{"formula": "ThNiIn", "sg": "P-62m", "xc": "PET-OMat-S (machine-learned potential)", "unit cell volume (9 atoms) [Å³]": 195.2}